Simulation summary

We ran LDA on trigonal Co2PdSi6 in P-3m1 and found that its conventional cell volume is 119.8 Å³ and its number of atoms in the cell is 9.
When orthorhombic As2Fr9Sb in Immm is calculated with r2SCAN, the conventional cell volume is 1186 Å³ and the number of formula units Z is 2.
We ran MACE-MPA-0 (machine-learned potential) on PdAuAl4 in P4/mmm and found that its cell volume (Z = 1) is 107.8 Å³.
When InAlSb2 in P3m1 is calculated with r2SCAN, the unit cell volume is 129.0 Å³ and the number of formula units Z is 1.
We ran PET-OMat-S (machine-learned potential) on Ti2SiGe in C2/m and found that its conventional cell volume (8 atoms) is 123.9 Å³ and its volume per atom is 15.49 Å³.
We ran HSE06+D3 on monoclinic C6H6Se4 in P21 and found that its conventional cell volume is 472.6 Å³ and its number of formula units Z is 2.
We ran r²SCAN+U on triclinic Cr2Ho2O7 in P1 and found that its volume of the unit cell is 251.2 Å³ and its number of formula units Z is 2.
When C3Nb4Si MAX phase is calculated with PET-OMAD-S (machine-learned potential), the unit-cell volume (Z = 2) is 197.6 Å³ and the volume per atom is 12.35 Å³.